| Crystal | Symmetry | Theory | Remark | Bulk over shear modulus | Longitudinal sound speed [km/s] | Transverse sound speed [km/s] | Mean sound speed [km/s] | Debye temperature [K] | Minimum lattice thermal conductivity [W/(m K)] | experiment |
|---|---|---|---|---|---|---|---|---|---|---|
| Co1 Ir6 Mn1 | P4/mmm | DFT-r2SCAN | metallic, and in good metals electrons carry most of the heat | 1.67 | 5.31 | 3.06 | 3.40 | 423 | 1.1 | - |
| Sr4HfZr3O12 | P-1 | DFT-r2SCAN | - | 1.77 | 6.89 | 3.91 | 4.35 | 539 | 1.4 | - |
| Al1 Cs1 F4 | P$\bar{6}$2m | DFT-r2SCAN | - | 1.62 | 4.19 | 2.44 | 2.71 | 320 | 0.79 | - |
| Au2 Ge2 La1 Mg2 | R$\bar{3}$m | DFT-r2SCAN | metallic, and in good metals electrons carry most of the heat | 2.13 | 4.01 | 2.15 | 2.40 | 262 | 0.62 | - |
| Ag1 Ge1 Mg2 Se4 | I$\bar{4}$2m | r²SCAN+rVV10 | metallic, and in good metals electrons carry most of the heat | 6.07 | 3.74 | 1.38 | 1.56 | 156 | 0.41 | - |
| cubic BaFeO$_{3}$ | - | r²SCAN+U | metallic, and in good metals electrons carry most of the heat | 1.58 | 6.54 | 3.84 | 4.25 | 546 | 1.5 | - |
| N2 O6 Sr1 | Pa$\bar{3}$ | DFT-r2SCAN | - | 2.66 | 4.31 | 2.16 | 2.42 | 306 | 0.87 | longitudinal speed of sound 4.047 km/s (293 K, Hill average of single-crystal elastic constants), transverse speed of sound 2.152 km/s (298 K, Hill average of single-crystal elastic constants), Debye temperature 211 K (from elastic constants, NO3 counted as one unit) |
| Sr3Cr2ZrO9 | C2 | r²SCAN+U | - | 1.63 | 7.58 | 4.40 | 4.89 | 634 | 1.7 | - |
| B2 Ba1 Pt6 | P6/mmm | DFT-r2SCAN | metallic, and in good metals electrons carry most of the heat | 3.70 | 3.95 | 1.76 | 1.99 | 229 | 0.62 | - |
| BaSrBiSbO6 | P-1 | DFT-r2SCAN | - | 2.33 | 5.43 | 2.83 | 3.17 | 381 | 1.0 | - |
| Al1 La8 | I4/mmm | DFT-r2SCAN | metallic, and in good metals electrons carry most of the heat | 2.16 | 2.69 | 1.44 | 1.61 | 147 | 0.29 | - |
| Nd2(C2O4)3·6H2O | P-1 | r²SCAN+rVV10 | - | 2.45 | 4.29 | 2.20 | 2.47 | 341 | 1.0 | - |
| La3Zr2TaN6 | C2/m | DFT-r2SCAN | metallic, and in good metals electrons carry most of the heat | 1.60 | 6.56 | 3.83 | 4.25 | 523 | 1.4 | - |
| Ag1 Ca2 Sn1 | P4/mmm | DFT-r2SCAN | metallic, and in good metals electrons carry most of the heat | 1.70 | 4.01 | 2.30 | 2.55 | 255 | 0.54 | - |
| Cs4 H5 Rb1 | R$\bar{3}$m | r²SCAN+rVV10 | - | 1.52 | 2.44 | 1.45 | 1.60 | 153 | 0.31 | - |
| RbK3Na2As2 | P3m1 | r²SCAN+rVV10 | - | 1.58 | 3.61 | 2.11 | 2.34 | 218 | 0.43 | - |